Calculated properties

Q: What does PBEsol+DMFT give for BaIr2Ni (R3m, no. 160)?
A: The Sommerfeld parameter γ is 1.972 mJ/(mol K²).

Task: estimate the r²SCAN result for Ba3Sr4In (P4/mmm, no. 123).
Answer: hull distance 29 meV per atom, cohesive energy (E_coh) 2.11 eV/atom, DOS at the Fermi level 0.30 per eV per atom, unrenormalised electronic heat capacity coefficient 5.76 mJ/(mol K²) and ρ_calc 3.37 g cm⁻³